First-principles data

When Cs2NaOsO6 in P1 is calculated with r²SCAN, the cell volume per atom is 18 Å3/atom.

When tetragonal Sc-Co-Pd compound Sc3CoPd2 in P4/mmm is calculated with r²SCAN, the bulk elastic modulus is 113 GPa.

When amorphous Ca70Zr30 is calculated with r²SCAN (remark: a learned potential made the glass; the alloy has partly unmixed), the specific electrical resistance at 300 K (Kubo-Greenwood) is 117 μΩ cm.

We ran r²SCAN+rVV10 on orthorhombic RaBrCl in Pnma and found that its cell volume per atom is 33 Å3/atom.